Simulation summary

According to r2SCAN, dolomite-type SrSn(BO3)2 has a cell volume (hexagonal axes) of 357.6 Å³ and a number of formula units Z of 3.
According to r2SCAN+rVV10, trigonal PtC6BiTe (space group P3m1, #156) has a unit-cell volume (9 atoms) of 146.2 Å³.
According to GFN1-xTB (tight binding), hexagonal GaN (gallium mononitride) (space group P-6m2, #187) has a conventional cell volume (Z = 1) of 23.32 Å³.
According to r2SCAN+U, Y2MnO4(AsO4) (space group I-4m2) has a conventional cell volume of 314.2 Å³, a number of formula units Z of 2 and a volume per atom of 13.09 Å³.
According to r2SCAN, monoclinic MnIrS4 (space group P2_1/c, #14) has a unit cell volume (12 atoms) of 170.4 Å³.
According to HSE06, monoclinic Au4Ag2Li3 (space group C2/m, #12) has a conventional cell volume (18 atoms) of 296.8 Å³ and a volume per atom of 16.49 Å³.
According to PBEsol, monoclinic CrRh2 (space group Cm, #8) has a volume of the unit cell of 153.3 Å³ and a number of formula units Z of 4.
At the r2SCAN level, orthorhombic V3Ru5 (space group Cmmm, #65) shows a cell volume V of 215.4 Å³ and a number of formula units Z of 2.
At the optB88-vdW level, rhombohedral Sn7Si5C2 (space group R3m, #160) shows a volume of the unit cell (hexagonal axes) of 1039 Å³, a number of formula units Z of 3 and a volume per atom of 24.73 Å³.
According to r2SCAN, HfRh4Zn2In (space group P4/mmm) has a unit cell volume of 119.8 Å³ and a number of atoms in the cell of 8.
According to r2SCAN+D3(BJ), orthorhombic Ta6Te3S (space group Amm2, #38) has a volume of the unit cell of 427.2 Å³, a number of formula units Z of 2 and a volume per atom of 21.36 Å³.
According to rev-vdW-DF2, SnAsSe3 (space group R3m) has a cell volume (hexagonal axes, Z = 3) of 368.0 Å³.
According to MACE-MPA-0 (machine-learned potential), trigonal CaSbAsO6 (space group P312, #149) has a unit cell volume (Z = 1) of 116.2 Å³.
According to vdW-DF2, La2Y3 (space group R-3m) has a unit cell volume (hexagonal axes, Z = 3) of 542.1 Å³.
At the PBEsol level, Mg4Ag4BiSb3 (space group P-43m) shows a unit-cell volume (12 atoms) of 275.7 Å³.
At the optPBE-vdW level, rhombohedral KHS (potassium sulfhydrate) (space group R3m, #160) shows a unit cell volume (hexagonal axes) of 210.7 Å³ and a number of formula units Z of 3.
According to PBEsol, rhombohedral KNaLiP (space group R3m, #160) has a conventional cell volume (hexagonal axes) of 307.8 Å³ and a number of atoms in the cell of 12.
At the r2SCAN level, tetragonal Ti4RuAg (space group P4/mmm, #123) shows a conventional cell volume of 97.26 Å³, a number of atoms in the cell of 6 and a volume per atom of 16.21 Å³.
According to r2SCAN+D3(BJ)-ATM, Ga5AlN6 (space group Cmmm) has a cell volume of 219.2 Å³ and a number of atoms in the cell of 24.
According to PBEsol, orthorhombic Co5Pt4Ni (space group Pmmm, #47) has a unit cell volume (10 atoms) of 124.5 Å³.
At the PET-MAD-S 1.6 (machine-learned potential) level, monoclinic AlSbP2F2 (space group P2/m, #10) shows a volume of the conventional unit cell (6 atoms) of 115.0 Å³.
According to vdW-DF3-opt2, orthorhombic Ca4Au4Bi3As (space group Imm2, #44) has a conventional cell volume (24 atoms) of 605.1 Å³ and a volume per atom of 25.21 Å³.
At the r2SCAN+rVV10 level, rhombohedral BaZrSb2 (space group R-3m, #166) shows a cell volume (hexagonal axes) of 386.2 Å³, a number of formula units Z of 3 and a volume per atom of 32.18 Å³.
According to HSE06+D3, hexagonal MoSeS (molybdenum sulfoselenide) (space group P6_3mc, #186) has a unit cell volume of 106.9 Å³, a number of formula units Z of 2 and a volume per atom of 17.82 Å³.
At the LDA level, LaRu2Si2 (space group I4/mmm) shows a unit cell volume (10 atoms) of 170.6 Å³ and a volume per atom of 17.06 Å³.
According to SCAN, cubic perovskite strontium tin oxide has a unit-cell volume of 66.83 Å³ and a number of formula units Z of 1.
According to r2SCAN+U, monoclinic Na4NpO2(CO3)3 (space group Cc, #9) has a volume of the unit cell (Z = 4) of 945.4 Å³.
At the r2SCAN level, orthorhombic PbSnO3 (lead metastannate) (space group Cmcm, #63) shows a unit-cell volume of 282.0 Å³ and a number of formula units Z of 4.
At the r2SCAN level, trigonal HfC3 (space group P-3, #147) shows a unit cell volume (Z = 12) of 487.2 Å³.
At the PET-MAD-S 1.6 (machine-learned potential) level, monoclinic Hf6Al2CN (space group C2/m, #12) shows a cell volume V (Z = 2) of 338.2 Å³ and a volume per atom of 16.91 Å³.
According to r2SCAN, Mg4RhPd (space group P4/mmm) has a volume of the conventional unit cell (6 atoms) of 104.1 Å³.
At the PET-MAD-S 1.6+D3(BJ) (machine-learned potential) level, rhombohedral NaAsF4 (space group R-3m, #166) shows a unit cell volume (hexagonal axes) of 224.0 Å³, a number of atoms in the cell of 18 and a volume per atom of 12.45 Å³.